| Crystal | Space group | Method | Result |
|---|---|---|---|
| K2B3N4H | P21/c | r2SCAN meta-GGA | volume of the unit cell (40 atoms) 533.2 Å³; volume per atom 13.33 Å³ |
| LaSc2F3At6 | Cm | BEEF-vdW | volume of the unit cell 765.9 Å³; number of formula units Z 2 |
| ThPo2 | P-3m1 | HSE06+D3 | volume of the unit cell (Z = 1) 116.3 Å³ |
| AuVO4 | C2/c | r2SCAN meta-GGA | volume of the unit cell 369.1 Å³; number of atoms in the cell 24 |
| Sr2Au2MgO2Se2 | I4/mmm | GGA-PBEsol | volume of the unit cell 320.4 Å³; number of formula units Z 2; volume per atom 17.80 Å³ |
| TaMo5Pt10 | Immm | PET-OMAD-S (machine-learned potential) | volume of the unit cell (Z = 2) 481.9 Å³ |
| WMoS4 | Cm | PBE+D3(BJ) | volume of the unit cell 207.3 Å³; number of atoms in the cell 12 |
| AgPbAs | P4_2/mmc | SevenNet-0 (machine-learned potential) | volume of the unit cell 179.7 Å³; number of formula units Z 2 |
| KAgF6 | R-3 | r2SCAN meta-GGA | volume of the unit cell (hexagonal axes, Z = 3) 344.9 Å³ |
| LaCuSi | P6_3/mmc | HSE06 hybrid DFT | volume of the unit cell 129.5 Å³; number of atoms in the cell 6; volume per atom 21.58 Å³ |
| NbPdSi | Pnma | GGA-PBEsol | volume of the unit cell (Z = 4) 177.7 Å³ |
| NbB12 | Fm-3m | r2SCAN meta-GGA | volume of the unit cell (52 atoms) 395.2 Å³ |
| IrCu3 | P6_3/mmc | r²SCAN+D3(BJ) | volume of the unit cell 96.20 Å³; number of formula units Z 2 |
| Cr2UO6 | P-31m | r2SCAN meta-GGA | volume of the unit cell 99.81 Å³; number of atoms in the cell 9 |
| CeAuGe | P63mc | PET-OMat-S (machine-learned potential) | volume of the unit cell (Z = 2) 137.9 Å³; volume per atom 22.98 Å³ |
| BaMg3Ge2 | C2/m | r2SCAN meta-GGA | volume of the unit cell 884.2 Å³; number of atoms in the cell 36 |